Formula, Space group, Case, Functional, Bulk modulus K [GPa]
C4H11AuBIN2, P-1, -, r²SCAN+rVV10, 12
ordered Hf₀.₅Ti₀.₅IrSb, Pm, -, r2SCAN, 170
CaAu8Zn4, I4/mmm, -, r2SCAN, 113
Li₂BiNi₃O₈, R3̄, -, r²SCAN+U, 105
W₃S₄, R3̄, -, r2SCAN, 75
Sn6TeSe5, C2/m, -, r²SCAN+rVV10, 53
Al₄VO₇, Cmcm, -, r²SCAN+U, 132
Ca₅Y₂O₈, Immm, -, r2SCAN, 110
HfSnN₂, R3̄m, -, r²SCAN+rVV10, 163
MgCo₃Ru₃P₄, P6̄m2, -, r2SCAN, 208
Ta₂AuAl₃, P6₃/mmc, -, r2SCAN, 179
Pt₂SnBi₃, R3̄, -, r²SCAN+rVV10, 98
KCa₂(HPO₄)(H₂PO₄)₃·2H₂O, P1, -, r2SCAN, 45
SrPbTe₂, P4/mmm, on the lattice of CaPbTe2, r2SCAN, 51
La₂CoGeO₆, P2₁/c, -, r²SCAN+U, 166
Ti₄Ga₂CN, P3̄m1, -, r2SCAN, 159
Pr₃AlN, Pm3̄m, -, r2SCAN, 78
YHfN, R3̄m, -, r2SCAN, 121
AlAsSiSe, P3m1, -, PET-MAD-S 1.6+D3(BJ) (machine-learned potential), 36
RuCu₅, Pm, -, r2SCAN, 184
Sc₄PdGa₁₂, Im3̄m, -, r2SCAN, 94
Pt₁₅Sn₁₄S₁₈, R3, -, r2SCAN, 100
Rb₂Li₂CeO₄, C2/m, -, r2SCAN, 61
ScZr4Zn5, P4/mmm, -, r2SCAN, 107